{"compound": "Pd6MnNiS8", "space_group": "P2/m", "system": "+1% uniaxial strain along [100], other dimensions held", "method": "r2SCAN", "net magnetic moment [μB/atom]": 0.25}
{"compound": "KMgCuSe2", "space_group": "P2/c", "system": "at 2 GPa", "method": "HSE06", "computed smallest direct gap [eV]": 3.162}
{"compound": "a-Sc0.46Al0.33La0.21Ox", "method": "r2SCAN+rVV10", "remark": "a learned potential made the glass", "Cahill-Pohl minimum thermal conductivity at 300 K [W/(m K)]": 1.1, "Cahill-Pohl minimum thermal conductivity at high temperature [W/(m K)]": 1.3, "longitudinal speed of sound [km/s]": 6.22, "transverse speed of sound [km/s]": 3.25}
{"compound": "Ni6Pd9In", "space_group": "P4/mmm, tetragonal", "method": "r2SCAN", "formation energy [eV/atom]": -0.08}
{"compound": "Sc3RhO6", "space_group": "Ia-3, cubic", "method": "r2SCAN+rVV10", "volume [Å³/atom]": 11.5}
{"compound": "Fe5TiO9", "space_group": "P3c1, trigonal", "method": "r2SCAN", "computed band gap [eV]": 0.00}
{"compound": "Sr2TbAlSe5", "space_group": "Cmc21, orthorhombic", "system": "fluorine dopant on a selenium site, Wyckoff site 4a, x = 0, y = 0.5, z = 0.91", "method": "r2SCAN+rVV10 with HSE06 band edges", "remark": "4f levels left out", "transition level above valence band (+1/0) [eV]": 2.42, "transition level below conduction band (+1/0) [eV]": 0.04}
{"compound": "K9Ba9Sb8Te", "space_group": "R3m, rhombohedral", "system": "dopants far apart", "method": "r2SCAN", "interaction energy of the pair (negative for attraction) [eV]": 0.124}